Calculated properties

Ti2TaZn [P4/mmm] was studied in r2SCAN meta-GGA, where its total magnetic moment equals 0.00 μB/formula unit.
KCaPuBr6 [P-31c] was studied in r2SCAN+rVV10, where its total magnetic moment equals 0.00 μB/formula unit.
Within BEEF-vdW, monoclinic PtCo [P21/m] (remark: another spin order may be lower) is found to have a total magnetic moment of 2.29 μB/formula unit.
Within r2SCAN meta-GGA, rhombohedral Sc3AsSe2 [R-3m] is found to have a total magnetic moment of 0.00 μB/formula unit.
Within r2SCAN meta-GGA, orthorhombic Rh4MnMg3 [Pmmm] is found to have a total magnetic moment of 0.00 μB/formula unit.
Within HSEsol, orthorhombic TiCu2BaSe4 [Pma2] is found to have a total magnetic moment of 0.00 μB/formula unit.
Within r2SCAN+U+rVV10, tetragonal FeCs4SbCl12 [P4/mmm] is found to have a total magnetic moment of 0.00 μB/formula unit.
Within r2SCAN meta-GGA, orthorhombic Cu2GeTeSe2 [Imm2] is found to have a total magnetic moment of 0.00 μB/formula unit.
Within LAK, CuInCr2Se6 [R3] (remark: another spin order may be lower) is found to have a total magnetic moment of 4.31 μB/formula unit.
orthorhombic GaY2As [Cmcm] was studied in r2SCAN meta-GGA, where its total magnetic moment equals 0.00 μB/formula unit.
Within r2SCAN+rVV10, rhombohedral Sn5In6Ni6Co3Rb2 [R3m] (remark: the magnetic order is undecided) is found to have a total magnetic moment of 5.09 μB/formula unit.
monoclinic Ni2BaGe2 [C2/m] was studied in r2SCAN+rVV10, where its total magnetic moment equals 0.00 μB/formula unit.
monoclinic CrAgCuCs2Te4 [Cm] was studied in AM05 (remark: another spin order may be lower), where its total magnetic moment equals 2.81 μB/formula unit.
Within r2SCAN meta-GGA, monoclinic Tm5S7 [C2/m] (remark: 4f moments left out) is found to have a total magnetic moment of 0.00 μB/formula unit.
NiTiC12F6 [P-3] was studied in r2SCAN+rVV10 (remark: the magnetic order is undecided), where its total magnetic moment equals 1.92 μB/formula unit.
Within DFT (PBE), tetragonal Ga3ReTi4 [I4/mcm] is found to have a total magnetic moment of 1.31 μB/formula unit.
MnCo7 [Im-3m] was studied in DFT (PBEsol), where its total magnetic moment equals 15.08 μB/formula unit.
Within r2SCAN+rVV10, orthorhombic ThCaBr6 [Pmma] is found to have a total magnetic moment of 0.00 μB/formula unit.
Within DFT-LDA, monoclinic Sc2NiS4 [C2/m] (remark: not the ground state) is found to have a total magnetic moment of 0.00 μB/formula unit.
orthorhombic TaYN2 [Pnma] was studied in r2SCAN meta-GGA, where its total magnetic moment equals 0.00 μB/formula unit.
rhombohedral Fe7Ta6 [R-3m] was studied in r2SCAN meta-GGA, where its total magnetic moment equals 0.00 μB/formula unit.
tetragonal CsBF4 [P42/nmc] was studied in r2SCAN meta-GGA, where its total magnetic moment equals 0.00 μB/formula unit.
tetragonal HfTl4S4 [I41/a] was studied in DFT (PBE), where its total magnetic moment equals 0.00 μB/formula unit.
tetragonal Ga2Ni5Mn [I4/mmm] was studied in DFT-LDA (remark: not the ground state), where its total magnetic moment equals 4.49 μB/formula unit.